| Formula | Symmetry | Method | Result |
|---|---|---|---|
| cubic Zr₃Pb | Pm3̄m, No. 221 | r2SCAN+rVV10 | cell volume V 90.32 Å³; number of atoms in the cell 4 |
| zircon-type scandium phosphate | - | PBE0 | cell volume V 251.5 Å³; number of formula units Z 4; volume per atom 10.48 Å³ |